Calculated properties

Crystal; Symmetry; Theory; Result; measured
ScAl3C3; P63/mmc, #194; GW (G₀W₀@HSE06); "calculated minimum direct band gap 2.65 eV; renormalisation factor Z at the valence-band maximum 0.79; quasiparticle renormalization factor Z at the CBM 0.80"; -
RuSbS; P21/c; HSE06; "calculated minimum direct band gap 1.78 eV; calculated density 7.80 g/cm³; energy relative to competing phases -4 meV per atom"; density = 7.76 g/cm³ (arsenopyrite type, 298 K, X-ray density)